Simulation summary

DFT (r2SCAN) run on AuInGa (P4/nmm) finished: ΔEf = -0.25 eV atom⁻¹
DFT (r2SCAN) run on Ni2Pt3Ge (Cmmm) finished: number of 3d electrons per nickel atom in filled states = 8.8, barycentre of the filled part of the Ni 3d band referenced to the Fermi energy = -1.86 eV, number of 5d electrons per platinum atom in filled states = 9.0, barycentre of the filled part of the Pt 5d band referenced to the Fermi energy = -3.84 eV, number of 4s electrons per germanium atom in filled states = 1.5, barycentre of the filled part of the Ge 4s band referenced to the Fermi energy = -9.75 eV